TaMn$_{2}$ (space group P6$_{3}$/mmc) / r2SCAN+rVV10 (remark: in its own antiferromagnetic order) / magnetic moment 0.00 μB/atom
YGaGe$_{2}$ (space group P4/mmm) / MACE-MPA-0 (machine-learned potential) / lowest optical phonon frequency at Γ (imaginary shown as negative) -43.54 1/cm
Cs$_{3}$CaCe$_{2}$S$_{6}$ (space group C2/m) / r2SCAN+rVV10 / magnetic moment 0.00 μB/atom
Ca$_{2}$AlTiSi$_{2}$O$_{9}$F (space group P1) / r²SCAN / ΔE$_{hull}$ 0.0 meV per atom / cohesive energy (E$_{coh}$) 6.40 eV/atom / density ρ 3.47 g cm⁻³